Computed values

Compound	Space group	Theory	Remark	Result
La2V2N5	P1	r²SCAN	-	hole mass 21° off [10−1] 6.1 m0; hole mass 5° off [111] 12 m0; hole mass 25° off [1−11] 17 m0
non-crystalline Al17.2B15.5Mg9.2O58.2	-	r2SCAN+rVV10	a learned potential made the glass	mean Born charge of Al 2.73 e; mean Born charge of B 2.13 e; mean Born charge of Mg 2.04 e; mean Born charge of O -1.70 e